Na2H4InO4I (P4/nmm) by GAM → volume of the conventional unit cell (Z = 2) 371.8 Å³, volume per atom 15.49 Å³
PbSn3Se4 (Cmmm) by r2SCAN+rVV10 → volume of the conventional unit cell 437.6 Å³, number of formula units Z 2
CaC2 (I4/mmm) by r2SCAN+D3 → volume of the conventional unit cell (6 atoms) 94.08 Å³
SnPb2CGe2 (P3m1) by optB86b-vdW → volume of the conventional unit cell 152.3 Å³, number of formula units Z 1